{"compound": "Ga1 Ge2 Ni1 O6", "space_group": "R3", "method": "DFT-r2SCAN", "unit cell volume (hexagonal axes) [Å³]": 303.3, "number of formula units Z": 3}
{"compound": "Cl3 Mo7 Rb3 S14", "space_group": "P1", "method": "r²SCAN+rVV10", "unit cell volume [Å³]": 1190, "number of formula units Z": 2}
{"compound": "Mo1 Nb1 Si6 W1", "space_group": "Fmm2", "method": "DFT-r2SCAN", "unit cell volume [Å³]": 496.2, "number of atoms in the cell": 36, "volume per atom [Å³]": 13.78}
{"compound": "B2 Er1 Fe3", "space_group": "P6/mmm", "method": "DFT-r2SCAN", "unit cell volume [Å³]": 69.12, "number of formula units Z": 1, "volume per atom [Å³]": 11.52}
{"compound": "Mo1 Se4 W1", "space_group": "P3̄m1", "method": "rVV10", "unit cell volume [Å³]": 256.2, "number of atoms in the cell": 12}
{"compound": "O4 Si1 Ti1", "space_group": "I4₁/a", "method": "DFT-HSE06", "unit cell volume (24 atoms) [Å³]": 210.4, "volume per atom [Å³]": 8.765}
{"compound": "Li1 Ru2 W1", "space_group": "Fm3̄m", "method": "DFT-r2SCAN", "unit cell volume [Å³]": 216.2, "number of formula units Z": 4}
{"compound": "In1 Mg6 Sn1", "space_group": "P4/mmm", "method": "DFT-r2SCAN", "unit cell volume (8 atoms) [Å³]": 177.4}
{"compound": "Ca1 Pb1 Se6 Sn2", "space_group": "P4/mmm", "method": "PET-OMat-S (machine-learned potential)", "unit cell volume [Å³]": 297.3, "number of formula units Z": 1, "volume per atom [Å³]": 29.73}
{"compound": "Ba1 Bi2 Se4", "space_group": "R3̄m", "method": "vdW-DF3-opt1", "unit cell volume (hexagonal axes) [Å³]": 632.8, "number of atoms in the cell": 21}
{"compound": "Hg2BiCl", "space_group": "R3m", "method": "DFT-PBE", "unit cell volume (hexagonal axes, 12 atoms) [Å³]": 457.7}
{"compound": "MgGeO2", "space_group": "R-3m", "method": "DFT-PBEsol", "unit cell volume (hexagonal axes, Z = 3) [Å³]": 135.2}
{"compound": "Se1 Te1 W1", "space_group": "Cm", "method": "r²SCAN+D3(BJ)", "unit cell volume [Å³]": 283.1, "number of atoms in the cell": 12}
{"compound": "Ir1 Se3 Y1", "space_group": "Pnma", "method": "DFT-r2SCAN", "unit cell volume [Å³]": 420.4, "number of atoms in the cell": 20}
{"compound": "rock-salt MgTe", "method": "rev-vdW-DF2", "unit cell volume (8 atoms) [Å³]": 210.9}
{"compound": "Ni2 S2 Tl1", "space_group": "I4/mmm", "method": "DFT-r2SCAN", "unit cell volume (Z = 2) [Å³]": 183.8, "volume per atom [Å³]": 18.38}